Calculated properties

DFT (r2SCAN) run on CaZnGe (#194) finished: avg. Bader charge (Ca) = 1.42 e, avg. Bader charge (Zn) = -0.12 e, avg. Bader charge (Ge) = -1.30 e
r²SCAN+rVV10 run on Cd2ZrF8·6H2O (C2/c) finished: average electron effective mass = 0.57 m_0
DFT (r2SCAN) run on Y2IrPt3Ga4 (#115) finished: C11 = 168 GPa, C12 = 142 GPa, C13 = 129 GPa, C33 = 186 GPa, C44 = 40.6 GPa, C66 = 55.2 GPa
r²SCAN+U shifted to the HSE06 gap run on K2UBr2Cl4 (C2/m) finished: optical absorption edge at 1 μm⁻¹ (direct transitions only) = 3.67 eV, calculated E_onset − Eg = 0.52 eV, direct-transition absorption coefficient α(589 nm) = 0.00 per μm, ideal solar cell efficiency η (thickness L = 0.5 μm, direct absorption) = 0.4 %
r²SCAN+rVV10 run on Na3BaSr2Sb2As (#38) finished: avg. Bader charge (Na) = 0.77 e, avg. Bader charge (Ba) = 1.23 e, avg. Bader charge (Sr) = 1.38 e, avg. Bader charge (Sb) = -2.08 e, avg. Bader charge (As) = -2.15 e
hybrid DFT (HSE06) run on Zr2Pd9Ga (P4/mmm), Hf substituting for Zr, 1 in 4 finished: ΔE_sub = -0.15 eV
DFT-PBEsol run on USb (Fm-3m), neutral Sb interstitial, 32-atom cell finished: density of states within about 0.4 eV of the Fermi energy = 3.270 states/eV per atom, spin polarization around the Fermi energy = 82.85 %, highest spin moment of any atom = 2.213 μ_B
DFT (r2SCAN) run on MgAg6Zn (#123) finished: principal component of the electric field gradient at the magnesium site = -0.07 ×10²¹ V/m², asymmetry parameter η of the Mg EFG tensor = 0.00, magnitude of e²qQ/h at the Mg site = 0.315 MHz, position of the highest-frequency peak in the magnesium NQR spectrum = 0.094 MHz, principal component of the electric field gradient at the zinc site = 0.13 ×10²¹ V/m², asymmetry parameter η of the Zn EFG tensor = 0.00
r²SCAN with HSE06 band edges run on GaAl2N3 (#8), vacancy on the Ga sublattice (VGa), at (0.33, 0, 0.66), Wyckoff 2a finished: emission linewidth at room temperature for electron capture by the 0 charge state = 0.46 eV
DFT (r2SCAN) run on La2RhGe (#38), neutral Rh self-interstitial (Rh(i)), supercell size: 24 atoms finished: density of states within about 0.4 eV of the Fermi energy = 0.688 states/eV per atom
DFT (r2SCAN) run on Ti2Hf2CN3 (#44) finished: ρ = 9.698 g/cc, ⟨dNN⟩ = 2.173 Å, a = 4.402 Å, b lattice parameter = 4.444 Å, c lattice constant = 8.871 Å, mean bond length between the Hf site and its 6 nearest neighbours = 2.220 Å
DFT (r2SCAN) run on Sr2Ag2IrO6 (#12) (remark: has imaginary modes; without LO-TO splitting) finished: highest phonon wavenumber at q = 0 (without LO–TO splitting) = 683 cm⁻¹
DFT-PBEsol run on η-AuSn4 (#68) finished: calculated band gap = 0.00 eV
DFT (r2SCAN) run on Mn3Be2Si4 (#15) finished: cell volume per atom = 10.4 Å^3/atom
DFT (r2SCAN) run on ScO2 (#12), uniaxial strain ε = +3% along [100] finished: softest optical mode frequency at q = 0 (negative if unstable) = 202.0 cm⁻¹
DFT (r2SCAN) run on ScPtZn2 (#59) finished: CIE L* = 79, CIE 1976 a* coordinate = 0.00, color parameter b* = 2, chroma C* = 2
DFT-PBEsol run on (100)-oriented SrPdAgSi2 surface (#119), 6.5 Å thick layer finished: density of states within about 0.2 eV of the Fermi energy = 0.666 states/eV per atom
r²SCAN+rVV10 run on NaLiSr2Br6 (#146) finished: nearest-neighbour Li–Br distance = 2.72 Å, nearest-neighbour Na–Br distance = 2.86 Å, nearest-neighbour Sr–Br distance = 3.01 Å
a model fitted to full electron-phonon transport (PBEsol, on bands fitted to HSE06's, with spin-orbit coupling) run on HgBeTe2 (I-42d), carriers: electrons finished: optimized power factor S²σ for electron doping (directional mean, model calibrated on full matrix elements) = 13 μW/(cm K²)
DFT (r2SCAN) run on UPd5Ag2 (I4/mmm) finished: ρ = 12.16 g/cc, decomposition energy (negative if stable) = -9 meV/atom, energy of cohesion = 4.37 eV atom⁻¹, DOS at the Fermi level = 0.35 per eV per atom
r²SCAN+rVV10 run on C16H20MnN8O6 (P-1) (remark: without LO-TO splitting) finished: highest phonon wavenumber at q = 0 (without LO–TO splitting) = 3359 cm⁻¹
DFT (r2SCAN) run on CuAs2O6 (C2/m), at 600 K finished: lattice thermal conductivity (κl) along [100] = 8.6 W/mK, lattice thermal conductivity κl in the b direction = 8.2 W/mK, κ_lat (c axis) = 4.4 W/mK
DFT (r2SCAN) run on Sc3TiRh4 (#123) finished: cell volume per atom = 16.1 Å^3/atom
r²SCAN+rVV10 shifted to the HSE06 gap run on KPuH2Br8 (#2) finished: n∞ = 2.03, high-frequency dielectric constant ε∞ = 4.11, refractive index at a wavelength of 589 nm = 2.07, birefringence Δn at long wavelengths = 0.068, birefringence at 589 nm = 0.532, optical absorption edge at 1 μm⁻¹ (direct transitions only) = 1.74 eV
hybrid DFT (HSE06) run on amorphous Hf2Si2N2O5, Pb substituting for Hf (PbHf) (remark: this method failed its lab check in oxides; a learned potential made the glass; the carrier often lies away from the defect) finished: standard deviation of the thermodynamic transition level ε(+1/0) with respect to the VBM, over sites = 0.30 eV, standard deviation of the thermodynamic transition level ε(+1/-1) with respect to the VBM, over sites = 0.16 eV, standard deviation of the thermodynamic transition level ε(+1/-2) with respect to the VBM, over sites = 0.17 eV
rMS-RPBEl run on Pt3CuAl2 (#156), +2.4% (0001) biaxial strain finished: cell volume per atom = 15.0 Å^3/atom
DFT-PBEsol run on Sc3IrGa5 (#189) (remark: without LO-TO splitting) finished: highest phonon wavenumber at q = 0 (without LO–TO splitting) = 248 cm⁻¹
DFT (r2SCAN) run on CuPtPSe2 (#36) finished: real relative permittivity (n² − k²) at 633 nm = 14, imaginary part of the dielectric constant at a wavelength of 633 nm = 18
r²SCAN+rVV10 run on Rb2LiCaBr5 (#36) finished: average Bader volume per Rb atom = 28.1 Å^3, average Bader volume per Li atom = 4.0 Å^3, average Bader volume per Ca atom = 13.9 Å^3, average Bader volume per Br atom = 43.3 Å^3
DFT (r2SCAN) run on hexagonal VB2 finished: Δa/a0 in percent at a ΔV/V0 of 1% = 0.29, % change in c per 1% change in cell volume = 0.43
r²SCAN+rVV10 with HSE06 band edges run on WC-type molybdenum phosphide (10-10) deposited on hexagonal cadmium selenide (11-20) (remark: this method failed a lab check: a barrier's change between two metals on one substrate) finished: electron Schottky barrier = 0.00 eV, hole Schottky barrier = 1.45 eV
OFR2 run on Ca2TaNO3 (Cmcm) finished: E_f = -2.65 eV atom⁻¹